Substitutional N on the O site in UO2Cl2 (Pnma) (direct coordinates 0.33 0.25 0.29, Wyckoff symbol 4c) was studied in r2SCAN with HSE06 band edges (remark: further charges may be stable), where its emission width at 300 K (electron capture at charge 0) equals 0.39 eV.
A Zr antisite on the Si site in CaZrSi2O7 (C2) was studied in r2SCAN with HSE06 band edges, where its emission width at 300 K (electron capture at charge +1) equals 0.82 eV.
An O interstitial in α-SrAl2O4 was studied in r2SCAN with HSE06 band edges, where its emission width at 300 K (hole capture at charge -2) equals 0.71 eV.
An O vacancy in alpha-NbO2 (site (0.12, 0.01, 0.26), multiplicity 16, Wyckoff letter f) was studied in r2SCAN with HSE06 band edges (remark: further charges may be stable; The perfect crystal gains by a distortion that a defect or a carrier set off in another calculation, so it is probably unstable at 0 K, and these numbers are for the undistorted form), where its emission width at 300 K (hole capture at charge 0) equals 0.29 eV.
Within r2SCAN with HSE06 band edges, a S vacancy in NaLuS2 (R-3m) (remark: further charges may be stable) is found to have an emission width at 300 K (hole capture at charge +1) of 0.52 eV.
Within r2SCAN with HSE06 band edges, substitutional K on the Ba site in BaGeF6 (R-3m) (remark: further charges may be stable) is found to have an emission width at 300 K (electron capture at charge 0) of 0.89 eV.
Within DD-RSH-CAM, an O vacancy in periclase (MgO) (remark: further charges may be stable) is found to have an emission width at 300 K (electron capture at charge +2) of 0.76 eV.
Within DD-RSH-CAM, substitutional Nb on the Ti site in cubic perovskite SrTiO3 (remark: The perfect crystal gains by a distortion that a defect or a carrier set off in another calculation, so it is probably unstable at 0 K, and these numbers are for the undistorted form) is found to have an emission width at 300 K (hole capture at charge 0) of 0.65 eV.
Within r2SCAN with HSE06 band edges, Si on Sb's site in Ba2ScSbO6 (Fm-3m) (remark: further charges may be stable) is found to have an emission width at 300 K (electron capture at charge 0) of 0.70 eV.
A Ca antisite on the Ba site in Ba2CaWO6 (I4/m) was studied in r2SCAN with HSE06 band edges, where its emission width at 300 K (electron capture at charge +1) equals 0.74 eV.
An interstitial Cu atom in witherite (BaCO3) (Pnma) was studied in r2SCAN with HSE06 band edges (remark: further charges may be stable), where its emission width at 300 K (hole capture at charge -1) equals 0.74 eV.
Within r2SCAN with HSE06 band edges, a N vacancy in Hf2(CN2)N2 (P-3m1) (crystallographic site 2d, x/a = 1/3, y/b = 2/3, z/c = 0.61) (remark: further charges may be stable) is found to have an emission width at 300 K (electron capture at charge +2) of 0.49 eV.
Substitutional F on the S site in Cs3AsS4 (Pnma) (direct coordinates 0.21 0.25 0.75, Wyckoff symbol 4c) was studied in r2SCAN+rVV10 with HSE06 band edges (remark: further charges may be stable), where its emission width at 300 K (electron capture at charge 0) equals 0.56 eV.
Within r2SCAN with HSE06 band edges, a F antisite on the O site in SrVO2(SeO3)F (Pbca) (direct coordinates 0.05 0.02 0.37, Wyckoff symbol 8c) is found to have an emission width at 300 K (electron capture at charge +1) of 0.67 eV.
Within r2SCAN+rVV10 with HSE06 band edges, a Sb interstitial in InAlSb2 (P-4m2) (remark: further charges may be stable) is found to have an emission width at 300 K (hole capture at charge -1) of 0.21 eV.
Within r2SCAN with HSE06 band edges, substitutional Ni on the Cu site in wurtzite-stannite Cu2CdSiS4 is found to have an emission width at 300 K (electron capture at charge +1) of 0.23 eV.